Simulation summary

## AgCo4 (I4/m)
EAM (force field) results
unit cell volume: 125.7 Å³
number of formula units Z: 2

## Hf3SnS8 (P-4m2)
SevenNet-l3i5 (machine-learned potential) results
volume of the conventional unit cell (Z = 1): 252.4 Å³

## Cu2HgSnTe3Se (Cm)
r²SCAN+rVV10 results
conventional cell volume: 453.9 Å³
number of atoms in the cell: 16

## SnC3O8 (C2)
MACE-MPA-0 (machine-learned potential) results
volume of the conventional unit cell (24 atoms): 237.5 Å³

## YNiAl (P-62m)
optB86b-vdW results
volume of the unit cell: 161.5 Å³
number of formula units Z: 3

## Ba3S2Se (P-3m1)
PBEsol results
unit cell volume (Z = 1): 196.9 Å³

## zinc-blende HgO
PW91 results
unit cell volume (Z = 4): 148.6 Å³
volume per atom: 18.58 Å³

## Sn5Si3Ge2 (Cm)
PET-OMat-S (machine-learned potential) results
unit-cell volume: 571.2 Å³
number of formula units Z: 2

## NiSO4 (Cmcm)
PBE0 results
unit cell volume (Z = 4): 259.7 Å³
volume per atom: 10.82 Å³

## SrCuP (P63/mmc)
r²SCAN results
volume of the unit cell (Z = 2): 124.1 Å³

## WRu2 (Cmcm)
r²SCAN results
cell volume (12 atoms): 171.5 Å³

## Ga3AlAsSb3 (P3m1)
r²SCAN+SOC results
unit cell volume: 219.9 Å³
number of formula units Z: 1